DFT-r2SCAN gives L12 Cu3Al [Pm-3m] a cell volume V (4 atoms) of 48.58 Å³. DFT-r2SCAN predicts that Sc$_2$AsP [#166] has a cell volume V (hexagonal axes) of 235.7 Å³ and a number of formula units Z of 3. DFT (LDA) gives intermetallic Pt$_2$Ga$_2$Al [#164] a cell volume V (Z = 1) of 78.93 Å³. revPBE+D3 predicts that α-BeH$_2$ [#72] has a cell volume V (36 atoms) of 245.5 Å³ and a volume per atom of 6.820 Å³. DFT-r2SCAN predicts that ZnAl2S4 [Cm] has a cell volume V (14 atoms) of 325.5 Å³ and a volume per atom of 23.25 Å³. DFT-PBEsol predicts that barium gold oxide (BaAuO$_2$) [#12] has a cell volume V (8 atoms) of 180.7 Å³. DFT-PBE predicts that Cs4SnWCl12 [P4/mmm] has a cell volume V of 603.6 Å³ and a number of formula units Z of 1. r2SCAN+SOC gives CuNb$_6$AsP [#174] a cell volume V of 148.4 Å³ and a number of atoms in the cell of 9. optPBE-vdW predicts that LuBiO2 [R-3m] has a cell volume V (hexagonal axes) of 217.6 Å³ and a number of formula units Z of 3. DFT-r2SCAN predicts that AgSbTe$_2$ [#166] has a cell volume V (hexagonal axes) of 340.4 Å³, a number of formula units Z of 3 and a volume per atom of 28.37 Å³. PET-MAD-S 1.6 (machine-learned potential) gives molybdenum carbide (Mo$_6$C$_5$) [#12] a cell volume V of 251.0 Å³ and a number of formula units Z of 2. DFT-r2SCAN predicts that cobalt aluminum germanide (Co$_2$AlGe) [#225] has a cell volume V (Z = 4) of 184.0 Å³.